Task: estimate the r2SCAN+DMFT at 600 K with no U on the anions, paramagnetic result for Ni4ScIn6SnO16 in P2/m (double counting: following, bands: r2scan, kelvin: 600, wavelength: 5000).
Answer: lowest plasmon energy (DMFT, best-conducting or mean polarization) 1.10 eV

Task: estimate the r²SCAN result for Hf3PdZn2 in P4mm.
Answer: color coordinate L* 77, CIELAB red-green coordinate a* 2, b* -2 and colour coordinate C* (CIELAB) 3